MnSn4Se5 in I4 by r2SCAN+rVV10 => avg. Bader charge (Mn) 1.15 e, avg. Bader charge (Sn) 0.92 e, avg. Bader charge (Se) -0.97 e
C16H26Co2O4P2 in P-1, #2 by r2SCAN+rVV10 => avg. Bader charge (Co) 0.56 e, avg. Bader charge (H) 0.05 e, avg. Bader charge (C) -0.08 e, avg. Bader charge (P) 1.92 e, avg. Bader charge (O) -1.24 e
BiCuGe2O6 in C2/c by r²SCAN => avg. Bader charge (Bi) 2.04 e, avg. Bader charge (Cu) 0.70 e, avg. Bader charge (Ge) 2.47 e, avg. Bader charge (O) -1.28 e
TaMoC in C2/m by r²SCAN => avg. Bader charge (Ta) 1.21 e, avg. Bader charge (Mo) 0.55 e, avg. Bader charge (C) -1.75 e
rubidium potassium sodium fluoride (Rb2K3NaF6) in C2/m, #12 by r²SCAN => avg. Bader charge (Rb) 0.88 e, avg. Bader charge (K) 0.87 e, avg. Bader charge (Na) 0.91 e, avg. Bader charge (F) -0.88 e
calcium tin bromide (Ca5Sn3Br16) in Cm, #8 by r2SCAN+rVV10 => avg. Bader charge (Ca) 1.56 e, avg. Bader charge (Sn) 1.19 e, avg. Bader charge (Br) -0.71 e
YSc5In4 intermetallic in P4/mmm, #123 by r²SCAN => avg. Bader charge (Sc) 1.01 e, avg. Bader charge (In) -1.34 e
NbAgGa2 intermetallic in P4/mmm, #123 by r²SCAN => avg. Bader charge (Nb) 0.86 e, avg. Bader charge (Ag) -0.53 e, avg. Bader charge (Ga) -0.16 e
cesium manganese vanadium sulfide (Cs2MnVS4) in Fddd, #70 by r2SCAN+rVV10 => avg. Bader charge (Cs) 0.83 e, avg. Bader charge (Mn) 1.12 e, avg. Bader charge (V) 1.51 e, avg. Bader charge (S) -1.07 e
Au2BaGeS2Te2 in C2, #5 by r2SCAN+rVV10 => avg. Bader charge (Ba) 1.52 e, avg. Bader charge (Au) -0.10 e, avg. Bader charge (Ge) 0.91 e, avg. Bader charge (Te) -0.32 e, avg. Bader charge (S) -0.80 e
niobium gallium antimonide (Nb6GaSb) in Pm-3, #200 by r²SCAN => avg. Bader charge (Nb) 0.34 e, avg. Bader charge (Ga) -0.85 e, avg. Bader charge (Sb) -1.18 e
La6NiGe2 in P-62m by r²SCAN => avg. Bader charge (La) 0.91 e, avg. Bader charge (Ni) -1.68 e, avg. Bader charge (Ge) -1.87 e